At the rev-vdW-DF2 level, ordered GeS₀.₂₅Se₀.₇₅ (Pm, No. 6) (ε_[001] = -0.5%, uniaxial) shows a d_max from Se to its first coordination shell of 2.603 Å and a ⟨ε_⊥⟩ of 0.072 %.